DFT results

Sr3SiO5 (tristrontium silicate) (No. 140), hole transport
functional: HSE06 + SOC
Seebeck coefficient at 900 K (doping 1e+18 per cm³): 856 μV/K
Seebeck coefficient at 900 K (doping 1e+19 per cm³): 658 μV/K
Seebeck coefficient at 900 K (doping 1e+20 per cm³): 459 μV/K
Seebeck coefficient at 900 K (doping 1e+21 per cm³): 260 μV/K

HoB4 (holmium tetraboride) (No. 127), electron transport
functional: r²SCAN + SOC
remark: The undoped crystal's own electrons and holes change the coefficient by 10 μV/K or more up to 10²¹ per cm³ at 300 K, up to 10²¹ at 600 K and up to 10²¹ at 900 K, and the second set's often at heavier doping and lower temperature too. Those values, of which some even have their sign reversed, hang on the overlap, and on giving electrons and holes the same relaxation time. r2SCAN can close a real gap
Seebeck coefficient at 900 K (doping 1e+18 per cm³): 2 μV/K
Seebeck coefficient at 900 K (doping 1e+19 per cm³): 2 μV/K
Seebeck coefficient at 900 K (doping 1e+20 per cm³): 1 μV/K
Seebeck coefficient at 900 K (doping 1e+21 per cm³): -8 μV/K

Y2(CN2)3 (yttrium carbodiimide) (No. 12), electron transport
functional: r²SCAN + SOC
Seebeck coefficient at 900 K (doping 1e+18 per cm³): -686 μV/K
Seebeck coefficient at 900 K (doping 1e+19 per cm³): -488 μV/K
Seebeck coefficient at 900 K (doping 1e+20 per cm³): -290 μV/K
Seebeck coefficient at 900 K (doping 1e+21 per cm³): -96 μV/K

cubic nickel diphosphide (No. 205), hole transport
functional: r²SCAN + SOC
remark: The undoped crystal's own electrons and holes change the coefficient by 10 μV/K or more up to 10²⁰ per cm³ at 300 K, up to 10²⁰ at 600 K and up to 10²¹ at 900 K, and the second set's often at heavier doping and lower temperature too. Those values hang on the overlap, and on giving electrons and holes the same relaxation time. r2SCAN can close a real gap. HSE06 gives these bands no gap
Seebeck coefficient at 900 K (doping 1e+18 per cm³): 101 μV/K
Seebeck coefficient at 900 K (doping 1e+19 per cm³): 103 μV/K
Seebeck coefficient at 900 K (doping 1e+20 per cm³): 115 μV/K
Seebeck coefficient at 900 K (doping 1e+21 per cm³): 126 μV/K

Y3BiO6 (No. 148), electron transport
functional: HSE06 + SOC
remark: The electrons are so heavy that they may hop rather than move in bands, which the calculation assumes
Seebeck coefficient at 900 K (doping 1e+18 per cm³): -756 μV/K
Seebeck coefficient at 900 K (doping 1e+19 per cm³): -557 μV/K
Seebeck coefficient at 900 K (doping 1e+20 per cm³): -358 μV/K
Seebeck coefficient at 900 K (doping 1e+21 per cm³): -149 μV/K

InTe (indium monotelluride) (No. 166), electron transport
functional: r²SCAN + SOC
remark: The undoped crystal's own electrons and holes change the coefficient by 10 μV/K or more up to 10¹⁸ per cm³ at 600 K and up to 10¹⁹ at 900 K, and the second set's often at heavier doping and lower temperature too. Those values hang on the gap, and on giving electrons and holes the same relaxation time. r2SCAN usually makes a gap too narrow. HSE06 gives these bands a gap of 0.84 eV
Seebeck coefficient at 900 K (doping 1e+18 per cm³): -197 μV/K
Seebeck coefficient at 900 K (doping 1e+19 per cm³): -363 μV/K
Seebeck coefficient at 900 K (doping 1e+20 per cm³): -195 μV/K
Seebeck coefficient at 900 K (doping 1e+21 per cm³): -63 μV/K

BeZnGe2As4 (I-42m), holes
functional: r²SCAN + SOC
remark: The undoped crystal's own electrons and holes change the coefficient by 10 μV/K or more up to 10¹⁹ per cm³ at 300 K, up to 10²⁰ at 600 K and up to 10²⁰ at 900 K, and the second set's often at heavier doping and lower temperature too. Those values, of which some even have their sign reversed, hang on the gap, and on giving electrons and holes the same relaxation time. r2SCAN can close a real gap. HSE06 gives these bands a gap of 0.37 eV
Seebeck coefficient at 900 K (doping 1e+18 per cm³): -46 μV/K
Seebeck coefficient at 900 K (doping 1e+19 per cm³): -11 μV/K
Seebeck coefficient at 900 K (doping 1e+20 per cm³): 176 μV/K
Seebeck coefficient at 900 K (doping 1e+21 per cm³): 103 μV/K

Sb2Se3 (antimony triselenide) (No. 11), hole transport
functional: r²SCAN + SOC
remark: The undoped crystal's own electrons and holes change the coefficient by 10 μV/K or more up to 10¹⁸ per cm³ at 600 K and up to 10¹⁹ at 900 K, and the second set's often at heavier doping and lower temperature too. Those values hang on the gap, and on giving electrons and holes the same relaxation time. r2SCAN usually makes a gap too narrow. HSE06 gives these bands a gap of 0.42 eV
Seebeck coefficient at 900 K (doping 1e+19 per cm³): 169 μV/K
Seebeck coefficient at 900 K (doping 1e+20 per cm³): 149 μV/K
Seebeck coefficient at 900 K (doping 1e+21 per cm³): 102 μV/K

LiGe (No. 88), hole transport
functional: r²SCAN + SOC
remark: The undoped crystal's own electrons and holes change the coefficient by 10 μV/K or more up to 10²⁰ per cm³ at 300 K, up to 10²⁰ at 600 K and up to 10²⁰ at 900 K, and the second set's often at heavier doping and lower temperature too. Those values, of which some even have their sign reversed, hang on the overlap, and on giving electrons and holes the same relaxation time. r2SCAN can close a real gap. HSE06 gives these bands no gap
Seebeck coefficient at 900 K (doping 1e+18 per cm³): 3 μV/K
Seebeck coefficient at 900 K (doping 1e+19 per cm³): 4 μV/K
Seebeck coefficient at 900 K (doping 1e+20 per cm³): 19 μV/K
Seebeck coefficient at 900 K (doping 1e+21 per cm³): 68 μV/K

MoTeO6 (No. 148), hole transport
functional: r²SCAN + SOC
Seebeck coefficient at 900 K (doping 1e+18 per cm³): 860 μV/K
Seebeck coefficient at 900 K (doping 1e+19 per cm³): 662 μV/K
Seebeck coefficient at 900 K (doping 1e+20 per cm³): 464 μV/K
Seebeck coefficient at 900 K (doping 1e+21 per cm³): 267 μV/K

YMoN3 (No. 40), hole transport
functional: HSE06 + SOC
Seebeck coefficient at 900 K (doping 1e+18 per cm³): 782 μV/K
Seebeck coefficient at 900 K (doping 1e+19 per cm³): 584 μV/K
Seebeck coefficient at 900 K (doping 1e+20 per cm³): 386 μV/K
Seebeck coefficient at 900 K (doping 1e+21 per cm³): 188 μV/K

cubic barium zirconate, electron transport
functional: HSE06 + SOC
Seebeck coefficient at 900 K (doping 1e+18 per cm³): -688 μV/K
Seebeck coefficient at 900 K (doping 1e+19 per cm³): -490 μV/K
Seebeck coefficient at 900 K (doping 1e+20 per cm³): -296 μV/K
Seebeck coefficient at 900 K (doping 1e+21 per cm³): -128 μV/K